We ran r²SCAN on CaSiF6 (calcium fluosilicate) in R-3, No. 148 and found that its √⟨u²⟩ per Cartesian component for Ca at 298 K is 0.107 Å, its √⟨u²⟩ per Cartesian component for Si at 298 K is 0.096 Å and its √⟨u²⟩ per Cartesian component for F at 298 K is 0.144 Å.

When NbMoSi4 in P2 is calculated with r²SCAN, the enthalpy of formation is -0.5 eV/atom.